formula & space group & method & result \\
\hline
Si3C2Ge & C2221 & PW91 & harmonic average of the effective mass of holes over crystal directions 0.381 m_e \\
WBrCl2 & C2/c & r2SCAN+U+rVV10 & volume 23.8 Å3/atom \\
Eu$_2$ZnH$_4$Br$_2$ & C2 & r2SCAN & ρ 5.56 g/cc; decomposition energy ΔE$_d$ (compound minus competing phases) 40 meV atom⁻¹; cohesion energy 2.99 eV atom⁻¹ \\
V$_2$RuBeP$_2$ & P-4m2 & r2SCAN+rVV10 & ρ 6.43 g/cc; cohesion energy 5.30 eV atom⁻¹; density of states at the Fermi level 0.48 per eV per atom \\